r2SCAN+rVV10 predicts that monoclinic CeCs2Se4Sn in P2/m has an electron effective mass me* along the b direction of 5.8 m₀.

DD-RSH-CAM predicts that a native oxygen interstitial in triclinic Ba3Nb2O18P4 in P-1 has an ε(0/2-) − Ev of 4.78 eV and an Ec − ε(0/2-) of 2.42 eV.

DFT-r2SCAN gives orthorhombic La3Si3Zn in Imm2 a formation enthalpy of -0.76 eV per atom.

r2SCAN+rVV10, with HSE06's ε∞ gives MgMnS2 in Pmn21 a highest longitudinal piezoelectric g constant of 96.0 mV m/N, a max. k_t² of 0.2 %, a maximum thickness-shear electromechanical coupling coefficient k² of 0.9 % and a max. harvester FoM e31,f²/ε of 0.6 GPa.

DFT-r2SCAN gives orthorhombic ordered ThSe0.25S0.75 in Cmmm a volume per atom of 24.1 Å^3/atom.

r2SCAN+U predicts that monoclinic BiFeMgO5 in P21/c has an electron effective mass me* along the b direction of 0.40 m₀, an electron effective mass m* parallel to the reciprocal axis a* of 0.63 m₀ and an effective mass of electrons along the crystallographic c axis of 0.77 m₀.

r2SCAN+rVV10 gives CdAt2 in R-3m a mean Bader basin volume V_Bader of Cd of 19.9 Å^3 and a mean Bader basin volume V_Bader of At of 48.1 Å^3.

r2SCAN+rVV10 with HSE06 band edges gives antisite phosphorus on the indium sublattice in tetragonal ordered InAs0.5P0.5 in I-42d an emission FWHM at room temperature for hole capture in charge state +1 of 0.27 eV.

DFT-r2SCAN predicts that orthorhombic Ag2O2Pd in Immm (+2% biaxial strain in the (010) plane, other dimensions held) has a strain energy Es of 6.159 meV atom⁻¹ and a mean in-plane stress (negative in compression) of 3.725 GPa.

r2SCAN+rVV10 predicts that rhombohedral KPdSb2 in R3m has a resistivity–mean free path product along the worst axis of 242 ×10⁻¹⁶ Ω m².

DFT-r2SCAN predicts that orthorhombic CaFeN4Ti2 in Cmcm has a volume per atom of 10.9 Å^3/atom.

DFT-r2SCAN predicts that monoclinic NpO8RbS2 in P21/c has a second-order elastic constant C11 of 43.6 GPa, a second-order elastic constant C12 of 26.4 GPa, a second-order elastic constant C13 of 25.8 GPa, a second-order elastic constant C22 of 60.8 GPa, a second-order elastic constant C23 of 18.8 GPa and a second-order elastic constant C33 of 56.6 GPa.

HSE06 + spin-orbit coupling gives holes in Sr6TeSe3S2 in C2/m a Seebeck coefficient at 900 K and a carrier concentration of 1e+18 cm⁻³ of 605 uV/K, a Seebeck coefficient at 900 K and a carrier concentration of 1e+19 cm⁻³ of 407 uV/K, a Seebeck coefficient at 900 K and a carrier concentration of 1e+20 cm⁻³ of 219 uV/K and a Seebeck coefficient at 900 K and a carrier concentration of 1e+21 cm⁻³ of 73 uV/K.

r2SCAN+U shifted to the HSE06 gap gives monoclinic CsF3Fe in C2/c a long-wavelength refractive index of 1.59, an electronic dielectric constant of 2.51, an index of refraction at 589 nm of 1.60, a birefringence in the long-wavelength limit of 0.005, a birefringence Δn at 589 nm of 0.005 and an Abbe number Vd of 67.

r2SCAN+U predicts that Sr2MgFeO6 in Fm-3m has a second-order elastic constant C11 of 254 GPa, a second-order elastic constant C12 of 83.2 GPa and a second-order elastic constant C44 of 84.8 GPa.

DFT-r2SCAN gives tetragonal C3Mn4Sc in P4/mmm a B0 of 160 GPa.

DFT-HSE06 predicts that a pair made of magnesium on the gallium site and carbon on the oxygen site in monoclinic Ga2O3 (remark: shallow levels aren't counted) has a lowest stable charge state of -2 e.

r2SCAN+D3(BJ) gives trigonal S5Se2TeZr4 in P3m1 an electronic DOS in a window of about ±0.4 eV centered on the Fermi energy of 0.239 states/eV per atom.

DFT-r2SCAN gives Nd4Os6O19 in I23 an occupation n_5d per Nd atom of 1.1, a Nd 5d-band center vs. VBM (occupied states) of -4.94 eV, an occupation n_5d per Os atom of 5.5, an Os 5d-band center vs. VBM (occupied states) of -4.92 eV, an occupation n_2p per O atom of 4.9 and an O 2p-band center vs. VBM (occupied states) of -4.99 eV.

DFT-r2SCAN gives orthorhombic Ag6Mg5 in Immm a volume per atom of 18.7 Å^3/atom.

r2SCAN+rVV10 predicts that Bi3Te2Se2 in C2/m has a second-order elastic constant C46 of -1.4 GPa.

DFT-r2SCAN gives tetragonal HfSc2Zn3 in P4/mmm an optical dielectric constant (real part, 633 nm) of 2.9 and an imaginary part of the dielectric function at 633 nm of 21.

r2SCAN+rVV10 with HSE06 band edges gives the Pd(100)/LiOH(001) contact (remark: this method failed a lab check: a barrier's change between two metals on one substrate) an n-SBH of 2.87 eV and a p-SBH of 3.32 eV.

DFT-r2SCAN gives tetragonal AlAu6Mn in I4/mmm a reflectance at a wavelength of 450 nm of 51 %, a reflectance at a wavelength of 550 nm of 59 %, a reflectance at a wavelength of 633 nm of 66 % and a reflectance at a wavelength of 650 nm of 68 %.